Calculated properties

GaAs (C2/m)
functional: PET-OMAD-S (machine-learned potential)
volume of the conventional unit cell: 184.4 Å³
number of formula units Z: 4

VAl10 (Fd-3m, cubic)
functional: DFT-r2SCAN
unit cell volume: 2948 Å³
number of formula units Z: 16
volume per atom: 16.75 Å³

Ho2Ni2In (Cmmm, orthorhombic)
functional: DFT-r2SCAN
unit-cell volume: 198.5 Å³
number of atoms in the cell: 10
volume per atom: 19.85 Å³

K2GeClBr5 (I4mm)
functional: DFT-r2SCAN
conventional cell volume (Z = 2): 548.7 Å³

CdZnSn (P6_3mc, hexagonal)
functional: DFT-r2SCAN
unit cell volume (6 atoms): 135.7 Å³

MoNb2Si3Ge3 (C2, monoclinic)
functional: r²SCAN+SOC
volume of the unit cell: 269.2 Å³
number of formula units Z: 2
volume per atom: 14.96 Å³

54R-zinc(II) sulfide (R3m, rhombohedral)
functional: DFT-r2SCAN
cell volume (hexagonal axes): 2115 Å³
number of formula units Z: 54

BaPbSn2O6 (Cm)
functional: DFT-PBEsol
remark: doubtful: it relaxed to a cell whose proportions differ from the given one's by over 8%
volume of the conventional unit cell: 277.0 Å³
number of formula units Z: 2

Lu4S3O4 (Amm2, orthorhombic)
functional: DFT-PBEsol
unit cell volume: 342.9 Å³
number of atoms in the cell: 22

CsSc4N2Te3 (P4/mmm, tetragonal)
functional: DFT-r2SCAN
volume of the conventional unit cell: 246.5 Å³
number of atoms in the cell: 10
volume per atom: 24.65 Å³

HfSi2N4 (R-3, rhombohedral)
functional: DFT-r2SCAN
cell volume V (hexagonal axes, Z = 18): 1509 Å³
volume per atom: 11.98 Å³

LiIO2F2 (Imma, orthorhombic)
functional: r²SCAN+rVV10
cell volume V: 305.3 Å³
number of atoms in the cell: 24
volume per atom: 12.72 Å³